Simulation summary

We ran DFT (r2SCAN) on Y2PdPt intermetallic in Pmn21 and found that its real part of the dielectric function at 633 nm is -0.29 and its imaginary part of the dielectric function at 633 nm is 14.
We ran DFT (r2SCAN) on MnRh8Pt2 intermetallic in C2/m and found that its absolute local spin moment on Mn including SOC is 3.70 μB.
When magnesium niobium boride (MgNbB4) in P6/mmm is calculated with DFT (r2SCAN), the plasma energy is 5.58 eV, the rms Fermi velocity ⟨v_F²⟩^(1/2) is 5.89 ×10⁵ m/s, the ρ0λ product is 10.2 ×10⁻¹⁶ Ω m², the lowest plasma frequency ωp is 4.77 eV, the maximum plasma frequency is 5.95 eV and the ρλ product along the best axis is 9.02 ×10⁻¹⁶ Ω m².
We ran DFT (r2SCAN) on La7In intermetallic in Fm-3m and found that its elastic tensor component C11 is 37.8 GPa, its elastic tensor component C12 is 24.5 GPa and its elastic tensor component C44 is 24.4 GPa.
When zirconium gallium antimonide (Zr6GaSb2) in P-62m is calculated with DFT (r2SCAN), the principal component of the electric field gradient at the gallium site is -5.98 ×10²¹ V/m², the electric field gradient asymmetry η at the gallium nucleus is 0.00, the magnitude of the Ga quadrupole coupling constant is 24.7 MHz, the highest nuclear quadrupole resonance frequency of gallium is 12.4 MHz, the principal component of the electric field gradient at the antimony site is 3.32 ×10²¹ V/m² and the electric field gradient asymmetry η at the antimony nucleus is 0.00.
We ran r²SCAN+rVV10 on Na2MnTi2Te6 in C2/m and found that its calculated SOC-corrected band gap is 0.00 eV.
We ran hybrid DFT (HSE06) on C3H4O2N2 in C2/c and found that its calculated band gap is 5.56 eV.
When Ta7Cr intermetallic in I4/mmm is calculated with r²SCAN-L, the calculated band gap is 0.00 eV.
When Cu2ZnSnTe2Se2 in C2 is calculated with r²SCAN + spin-orbit coupling (remark: The undoped crystal's own electrons and holes change the coefficient by 10 μV/K or more up to 10¹⁹ per cm³ at 300 K, up to 10²⁰ at 600 K and up to 10²⁰ at 900 K, and the second set's often at heavier doping and lower temperature too. Those values, of which some even have their sign reversed, hang on the gap, and on giving electrons and holes the same relaxation time. r2SCAN usually makes a gap too narrow. HSE06 gives these bands a gap of 0.50 eV), the intrinsic thermopower at room temperature with a scattering rate proportional to the density of states is -131 μV K⁻¹, the intrinsic thermopower at 600 K with a scattering rate proportional to the density of states is -110 μV K⁻¹ and the intrinsic thermopower at 900 K with a scattering rate proportional to the density of states is -91 μV K⁻¹.
When MgAl intermetallic in Pmma is calculated with DFT (r2SCAN), the plasma energy is 8.46 eV, the rms Fermi velocity ⟨v_F²⟩^(1/2) is 12.1 ×10⁵ m/s, the ρ0λ product is 8.84 ×10⁻¹⁶ Ω m², the lowest plasma frequency ωp is 8.17 eV, the maximum plasma frequency is 8.93 eV and the ρλ product along the best axis is 7.89 ×10⁻¹⁶ Ω m².
We ran r²SCAN+DMFT at 600 K with a fixed double counting, paramagnetic on manganese aluminum carbide (Mn2Al2C3) in R-3m (double counting: fixed, bands: r2scan, kelvin: 600) and found that its calculated paramagnetic-phase band gap from dynamical mean-field theory is 0.0 eV, its DMFT long-time local moment along one axis in the paramagnetic state, maximum over sites is 0.59 μB and its maximum DMFT instantaneous local moment √⟨m_z²⟩ is 1.97 μB.
We ran DFT (r2SCAN) on yttrium palladium sulfide (Y7PdS5) in Cmcm and found that its average Bader volume per Y atom is 17.1 Å3, its average Bader volume per Pd atom is 39.4 Å3 and its average Bader volume per S atom is 27.0 Å3.